Simulation summary

Formula, Symmetry, Functional, Result
Bi3SbO7, #2, HSE06, "HSE06 minimum same-k energy spacing from the lowest conduction band to the next near the conduction band minimum (up to 5 eV) 0.20 eV; HSE06 max(⟨me*⟩, ⟨mh*⟩) 3.09 m_0; HSE06 mean effective mass of the heavier carrier divided by that of the lighter carrier 3.13"
ThZnAsN, R-3m, HSE06, HSE06 minimum same-k energy spacing from the lowest conduction band to the next near the conduction band minimum (up to 5 eV) 0.38 eV
Ge4SeS3, P-1, HSE06, HSE06 minimum same-k energy spacing from the lowest conduction band to the next near the conduction band minimum (up to 5 eV) 0.02 eV; limited density-of-states mass md for electrons with the HSE06 hybrid functional 0.76 m_0
AgAl3As2Te2, #115, HSE06, HSE06 minimum same-k energy spacing from the lowest conduction band to the next near the conduction band minimum (up to 5 eV) 0.09 eV